{"compound": "LiUF5", "space_group": "I41/a", "method": "r²SCAN+U", "spin splitting between the valence band edges [eV]": 3.26, "conduction band edge splitting ΔEc between spin channels [eV]": 1.09}
{"compound": "YZn deposited on SiGe(100)", "method": "r²SCAN with HSE06 band edges", "remark": "this method failed its lab check", "Schottky barrier Φn [eV]": 0.54, "Schottky barrier Φp [eV]": 0.50}